First-principles data

Within r2SCAN, rock-salt ScN (space group Fm-3m) is found to have a cell volume V (Z = 4) of 91.61 Å³.

Fe2Co4BeB2 (space group I4/mcm) was studied in r2SCAN, where its cell volume V (Z = 4) equals 326.9 Å³ and its volume per atom equals 9.080 Å³.

Within r2SCAN+rVV10, B9C2N9 (space group R3m) is found to have a cell volume V (hexagonal axes) of 702.0 Å³, a number of atoms in the cell of 120 and a volume per atom of 5.850 Å³.

Within r2SCAN, BaO (space group P4/nmm) is found to have a cell volume V (Z = 2) of 82.00 Å³.

Within PBE, VCoSi (space group F-43m) is found to have a cell volume V of 160.0 Å³ and a number of formula units Z of 4.

SrCO3 (space group P21/m) was studied in r2SCAN, where its cell volume V equals 133.2 Å³ and its number of formula units Z equals 2.

beta-PbO (space group Pbcm) was studied in rev-vdW-DF2, where its cell volume V (Z = 4) equals 158.9 Å³.

Within PBEsol, PbSiGe2 (space group R3m) is found to have a cell volume V (hexagonal axes) of 312.2 Å³ and a number of formula units Z of 3.

Within optPBE-vdW, C15 LaCo2 (remark: doubtful) is found to have a cell volume V (Z = 8) of 392.7 Å³ and a volume per atom of 16.36 Å³.

Within r2SCAN, Co5Ni3 (space group Im-3m) is found to have a cell volume V of 174.9 Å³ and a number of atoms in the cell of 16.

Within r2SCAN, Cu2TiP2 (space group P-3m1) is found to have a cell volume V of 71.27 Å³ and a number of formula units Z of 1.

Within MACE-MPA-0 (machine-learned potential), hcp Mg (space group P63/mmc) is found to have a cell volume V of 45.51 Å³, a number of atoms in the cell of 2 and a volume per atom of 22.76 Å³.